DFT results

crystal  space group  method  remark  abs(P(EF)) [%]
Pt₂Au₂IrO₅  Pm, monoclinic  r2SCAN  the magnetic order is undecided  1